Calculated properties

| Compound | Symmetry | Method | Remark | Total spin moment [μB per formula unit] |
|---|---|---|---|---|
| CuScSiS₄ | I4̄, no. 82 | DFT-r2SCAN | - | 0.00 |
| LaFeAl₂O₆ | Fm3̄m, no. 225 | DFT-r2SCAN | not the ground state | 5.0 |
| Fe₅Ge | P3̄m1, no. 164 | AM05 | - | 11.10 |
| ZnCo₃N₄ | P4̄3m, no. 215 | DFT-r2SCAN | the magnetic order is undecided | 0.00 |
| MnO | R3̄m, no. 166 | WC | - | 0.00 |
| NpNiBN | P4/nmm, no. 129 | DFT-r2SCAN | - | 3.58 |
| Mn₂RuC₆P₆ | P3̄1m, no. 162 | HSE12s | - | 0.00 |
| Pb₅Bi₂S₈ | C2/m, no. 12 | DFT-r2SCAN | - | 0.00 |
| HfTaC | P3m1 | DFT-r2SCAN | the magnetic order is undecided | 0.4 |
| Y₄ZrCo₅ | P4/mmm, no. 123 | DFT-r2SCAN | - | 0.00 |
| PbSn | Immm, no. 71 | r2SCAN+rVV10 | - | 0.00 |
| MnSO4 | Cmcm | SCAN | other calculations of this phase find no net moment | 5.00 |